Computed values

Task: estimate the r2SCAN meta-GGA result for orthorhombic MnNi<sub>3</sub> (Pmmn).
Answer: energy above hull 72 meV/atom, cohesive energy 4.43 eV/atom, states at Fermi level 0.74 per eV per atom, unenhanced Sommerfeld coefficient 6.96 mJ/(mol K²) and density 8.52 g/cm³